First-principles data

According to HISS, the (100) surface plane of MoNi8 (No. 139) (7.4 Å film) (remark: doubtful) has a vacuum work function of 4.42 eV.